{"compound": "Pd3FeTi4", "space_group": "P4/mmm", "method": "EAM (force field)", "cell volume V (8 atoms) [Å³]": 128.2}
{"compound": "PbBa8Ge3", "space_group": "Pm", "method": "r2SCAN+rVV10", "conventional cell volume (12 atoms) [Å³]": 475.0}
{"compound": "Zr3Mo2Co2Si2", "space_group": "P4/nmm", "method": "DFT (r2SCAN)", "cell volume [Å³]": 294.5, "number of atoms in the cell": 18}
{"compound": "BaCO3", "space_group": "R32", "method": "MS-PBEl", "cell volume (hexagonal axes) [Å³]": 263.8, "number of formula units Z": 3, "volume per atom [Å³]": 17.59}
{"compound": "Au", "space_group": "Fm-3m", "method": "DFT (r2SCAN)", "volume of the conventional unit cell (4 atoms) [Å³]": 70.16}
{"compound": "RuAu", "space_group": "P-6m2", "method": "DFT (LDA)", "unit cell volume (2 atoms) [Å³]": 29.67}
{"compound": "2H-SnS2", "space_group": "P-3m1", "method": "DFT (r2SCAN)", "volume of the unit cell [Å³]": 73.32, "number of formula units Z": 1}
{"compound": "L12 Pt3Zn", "method": "PET-OMat-S (machine-learned potential)", "volume of the conventional unit cell [Å³]": 60.58, "number of atoms in the cell": 4, "volume per atom [Å³]": 15.15}
{"compound": "U4MnN5", "space_group": "Immm", "method": "DFT (r2SCAN)", "volume of the conventional unit cell [Å³]": 275.8, "number of atoms in the cell": 20}
{"compound": "Pt8Ge5As3S8", "space_group": "P1", "method": "DFT (r2SCAN)", "unit-cell volume (24 atoms) [Å³]": 418.3}
{"compound": "C5H9F4Hg2NO2", "space_group": "P1", "method": "HSE06+D3", "cell volume V [Å³]": 486.2, "number of formula units Z": 2}
{"compound": "Bi4Cd2Ba2Na", "space_group": "Cmce", "method": "r2SCAN+rVV10", "cell volume V [Å³]": 1157, "number of atoms in the cell": 36}
{"compound": "NbTaN", "space_group": "P31m", "method": "DFT (r2SCAN)", "unit cell volume (9 atoms) [Å³]": 120.4, "volume per atom [Å³]": 13.38}
{"compound": "WNb2TaSe8", "space_group": "P-6m2", "method": "GFN1-xTB (tight binding)", "unit cell volume [Å³]": 217.8, "number of atoms in the cell": 12}
{"compound": "WHf3N6", "space_group": "Ia-3", "method": "DFT (r2SCAN)", "volume of the conventional unit cell [Å³]": 975.2, "number of formula units Z": 8}
{"compound": "NbCoSr2O6", "space_group": "Fm-3m", "method": "DFT (r2SCAN)", "volume of the unit cell [Å³]": 467.6, "number of formula units Z": 4}
{"compound": "TiGeF6", "space_group": "P1", "method": "DFT (r2SCAN)", "cell volume V (16 atoms) [Å³]": 247.4}
{"compound": "CaFAt", "space_group": "P4/nmm", "method": "r2SCAN+D4", "unit cell volume (Z = 2) [Å³]": 155.1, "volume per atom [Å³]": 25.84}
{"compound": "ReWS4", "space_group": "P-3m1", "method": "PBE+D3(BJ)", "unit-cell volume [Å³]": 205.6, "number of formula units Z": 2}
{"compound": "MoW4", "space_group": "I4/mmm", "method": "DFT (r2SCAN)", "volume of the conventional unit cell [Å³]": 158.6, "number of formula units Z": 2}
{"compound": "ZnCdMgO3", "space_group": "Imm2", "method": "optPBE-vdW", "volume of the conventional unit cell (Z = 2) [Å³]": 165.2}
{"compound": "NbTaP2O10", "space_group": "Pm", "method": "DFT-PBEsol", "unit cell volume [Å³]": 187.1, "number of atoms in the cell": 14}
{"compound": "LaAgCdSb2", "space_group": "P3m1", "method": "SevenNet-0 (machine-learned potential)", "conventional cell volume (Z = 1) [Å³]": 145.1}
{"compound": "SrBaSi8O18", "space_group": "P312", "method": "rigid-ion Morse (force field)", "unit-cell volume [Å³]": 358.5, "number of formula units Z": 1}
{"compound": "NbMoPtAl5", "space_group": "Pmm2", "method": "DFT (r2SCAN)", "cell volume V [Å³]": 122.4, "number of atoms in the cell": 8}
{"compound": "TiS", "space_group": "I4_1md", "method": "hybrid DFT (HSE06)", "unit cell volume [Å³]": 115.7, "number of formula units Z": 4}
{"compound": "SnZnO3", "space_group": "R32", "method": "MACE-MPA-0 (machine-learned potential)", "volume of the conventional unit cell (hexagonal axes, 30 atoms) [Å³]": 355.3}
{"compound": "Mg3Cd2Te5", "space_group": "I-4m2", "method": "DFT-PBEsol", "unit cell volume [Å³]": 674.3, "number of atoms in the cell": 20, "volume per atom [Å³]": 33.72}
{"compound": "SnAu4Ge", "space_group": "P-1", "method": "DFT (r2SCAN)", "volume of the unit cell (6 atoms) [Å³]": 121.1}
{"compound": "InScSb2S6", "space_group": "R3m", "method": "rVV10", "unit cell volume (hexagonal axes, 30 atoms) [Å³]": 715.4, "volume per atom [Å³]": 23.85}
{"compound": "B2 ScRu", "space_group": "Pm-3m", "method": "PET-OMat-S (machine-learned potential)", "volume of the conventional unit cell [Å³]": 33.12, "number of atoms in the cell": 2}
{"compound": "TiSnS4", "space_group": "P-4m2", "method": "PET-OMat-S (machine-learned potential)", "cell volume [Å³]": 126.6, "number of atoms in the cell": 6, "volume per atom [Å³]": 21.10}